PBE+D3(BJ) gives SnGeSe4 (P2/m) a volume of the unit cell of 142.8 Å³ and a number of formula units Z of 1.